Computed values

tetragonal cesium bifluoride, conduction electrons / HSE06 with spin–orbit coupling / (S²σ/τ)_max at T = 300 K 3.0 ×10¹⁰ W/(m K² s) / (S²σ/τ)_max at T = 600 K 8.4 ×10¹⁰ W/(m K² s) / (S²σ/τ)_max at T = 900 K 15 ×10¹⁰ W/(m K² s)